{"compound": "Cs2Mg(CO3)2", "space_group": "R-3m", "method": "HSE06+D3", "volume of the conventional unit cell (hexagonal axes) [Å³]": 490.7, "number of atoms in the cell": 33}
{"compound": "cubic BaSnO3", "space_group": "Pm-3m", "method": "HSE06 hybrid DFT", "volume of the conventional unit cell [Å³]": 70.15, "number of atoms in the cell": 5}
{"compound": "HfTiMn4", "space_group": "F-43m", "method": "r2SCAN meta-GGA", "remark": "doubtful", "volume of the conventional unit cell (24 atoms) [Å³]": 329.4, "volume per atom [Å³]": 13.72}
{"compound": "LaScGeO5", "space_group": "C2/c", "method": "DFT-LDA", "volume of the conventional unit cell (Z = 4) [Å³]": 412.9, "volume per atom [Å³]": 12.90}
{"compound": "Cu11Ga9", "space_group": "C2/m", "method": "r2SCAN meta-GGA", "volume of the conventional unit cell [Å³]": 547.2, "number of formula units Z": 2}
{"compound": "MgWN2", "space_group": "P63mc", "method": "HSE06 hybrid DFT", "volume of the conventional unit cell [Å³]": 85.63, "number of formula units Z": 2, "volume per atom [Å³]": 10.70}
{"compound": "Ca4GeN4", "space_group": "P-1", "method": "r2SCAN meta-GGA", "volume of the conventional unit cell (18 atoms) [Å³]": 273.6}
{"compound": "CsInCdCl6", "space_group": "P312", "method": "r2SCAN meta-GGA", "volume of the conventional unit cell (Z = 1) [Å³]": 305.6}